Computed values

C24H34O6 in C2, monoclinic by r2SCAN+rVV10 -> hull distance 192 meV atom⁻¹, cohesive energy per atom 4.62 eV per atom, D_calc 1.27 g cm⁻³